Simulation summary

| Formula | Symmetry | System | Theory | Surface ionization energy [eV] |
|---|---|---|---|---|
| AlGa<sub>4</sub>InSb<sub>6</sub>(0 1 0) | Cm | 6.5 Å thick film | MS0 | 5.14 |
| BaCaF<sub>6</sub>Mg(10-11) | P-31c | top layer F (out of BaF<sub>2</sub>), then Mg and F, from the bulk band edges | r2SCAN | 8.88 |
| Fe<sub>2</sub>O<sub>5</sub>Rb<sub>4</sub>(0 1 0) | C2/c | top layer Rb, then Rb and 2 O, from the bulk band edges | r2SCAN+U | 2.84 |
| CdPo(1 1 0) | F-43m | - | r2SCAN+rVV10 | 5.05 |